Simulation summary

Hf₂RhAs (P2₁/m) by DFT-r2SCAN → real dielectric function ε_1(633 nm) 5.5, Im(ε) at 633 nm 16